BaCa7N4 (space group P21/m) by r²SCAN+rVV10 => unit-cell volume 573.6 Å³, number of atoms in the cell 24, volume per atom 23.90 Å³
zinc blende NbN by PBE => unit-cell volume 108.3 Å³, number of formula units Z 4
Li₂MgCd (space group Fm-3m, No. 225) by HSE12s => unit-cell volume 302.7 Å³, number of formula units Z 4, volume per atom 18.92 Å³
LuOH (space group F-43m) by MACE-MPA-0 (machine-learned potential) => unit-cell volume 136.1 Å³, number of formula units Z 4
pseudobrookite Fe₂TiO₅ by r²SCAN+U => unit-cell volume (32 atoms) 366.7 Å³
Li3MgPd2Ge2 (space group P-4m2) by r²SCAN => unit-cell volume 114.8 Å³, number of atoms in the cell 8
Hf₄AgGa (space group I422, No. 97) by HSE06 => unit-cell volume (12 atoms) 244.7 Å³, volume per atom 20.39 Å³
Ga3PSb2 (space group P3m1) by PBEsol => unit-cell volume 307.4 Å³, number of formula units Z 2, volume per atom 25.62 Å³
Ag₃AsO₄ (space group R3c, No. 161) by optB88-vdW => unit-cell volume (hexagonal axes, 48 atoms) 714.2 Å³
Li2SrGeTe4 (space group I-42m) by r²SCAN+rVV10 => unit-cell volume (Z = 2) 481.6 Å³, volume per atom 30.10 Å³
TaRuAs (space group F-43m) by r²SCAN => unit-cell volume 208.9 Å³, number of formula units Z 4, volume per atom 17.41 Å³
Sn₂F₃Br (space group Cmcm, No. 63) by r²SCAN+rVV10 => unit-cell volume 495.0 Å³, number of atoms in the cell 24, volume per atom 20.63 Å³